DFT results

compound  symmetry  theory  remark  result
chalcopyrite GaAgTe2  -  PET-MAD-S 1.6+D3(BJ) (machine-learned potential)  -  cell volume V (16 atoms) 483.1 Å³
Zn3Co8Ge5  No. 221  DFT-r2SCAN  -  cell volume V 185.9 Å³; number of formula units Z 1; volume per atom 11.62 Å³
La4Ga4O4Se3S5  Pm  DFT-PBEsol  -  cell volume V 373.0 Å³; number of atoms in the cell 20
Li2KP  No. 225  DFT-HSE06  -  cell volume V (Z = 4) 291.9 Å³
Hg3Se2S  No. 9  DFT-HSE06  -  cell volume V 678.0 Å³; number of atoms in the cell 24
BaCoSiO4  P63  r2SCAN+U  -  cell volume V (Z = 6) 627.5 Å³; volume per atom 14.94 Å³
SnSiO4  No. 141  DFT-PBE  -  cell volume V (24 atoms) 264.2 Å³
Pd6NbTa  No. 25  DFT-r2SCAN  -  cell volume V 122.0 Å³; number of formula units Z 1
hexagonal BiK3  No. 194  r2SCAN+rVV10  -  cell volume V (8 atoms) 353.0 Å³
B2 ScSb  -  DFT-HSE06  -  cell volume V 47.24 Å³; number of atoms in the cell 2
GaInScN3  No. 156  DFT (LDA)  -  cell volume V 65.29 Å³; number of atoms in the cell 6; volume per atom 10.88 Å³
V2O  P-3m1  DFT-HSE06  -  cell volume V (3 atoms) 30.56 Å³
Ra4HgSb  Cmmm  r2SCAN+D4  -  cell volume V (12 atoms) 612.2 Å³; volume per atom 51.02 Å³
Cr7S8  No. 12  DFT-PBEsol  not the ground state  cell volume V 424.2 Å³; number of atoms in the cell 30
IrLaP  No. 109  DFT-r2SCAN  -  cell volume V (12 atoms) 247.6 Å³
ScLuCsCAs  No. 105  DFT-PBEsol  -  cell volume V 302.6 Å³; number of atoms in the cell 10
AlZn2La  No. 63  DFT-PBE  -  cell volume V 350.4 Å³; number of formula units Z 4
AlNiIrNb  No. 216  DFT-r2SCAN  -  cell volume V 229.1 Å³; number of atoms in the cell 16
HfGeO4  No. 14  DFT-PBEsol  -  cell volume V 130.0 Å³; number of atoms in the cell 12
AgI  No. 67  r2SCAN+D3(BJ)  -  cell volume V (8 atoms) 279.0 Å³
FeLiPO5  No. 12  r2SCAN+U  -  cell volume V (Z = 4) 587.5 Å³; volume per atom 18.36 Å³
K2CdN12  No. 21  DFT-r2SCAN  -  cell volume V 535.2 Å³; number of formula units Z 2; volume per atom 17.84 Å³
O1-CoO2  P-3m1  DFT-r2SCAN  -  cell volume V (Z = 1) 30.66 Å³
PdGdKO3  No. 12  DFT-r2SCAN  -  cell volume V 357.6 Å³; number of formula units Z 4; volume per atom 14.90 Å³
Al2InNP2  No. 44  DFT (LDA)  -  cell volume V 214.0 Å³; number of atoms in the cell 12
AlZn3  No. 221  BEEF-vdW  -  cell volume V 63.74 Å³; number of atoms in the cell 4
Cd3Au2RhHo3  No. 189  DFT-r2SCAN  -  cell volume V (Z = 1) 194.8 Å³
SnS  No. 187  DFT (LDA)  -  cell volume V (2 atoms) 46.34 Å³
TiTe2  No. 194  rVV10  -  cell volume V 168.1 Å³; number of formula units Z 2; volume per atom 28.01 Å³
GaNb2TaB4  No. 187  DFT-PBEsol  -  cell volume V (Z = 1) 88.72 Å³; volume per atom 11.09 Å³
YLiS2  No. 166  r2SCAN+rVV10  -  cell volume V (hexagonal axes) 241.6 Å³; number of formula units Z 3
Ga2InAs3  No. 186  r2SCAN+D4  -  cell volume V (Z = 2) 292.2 Å³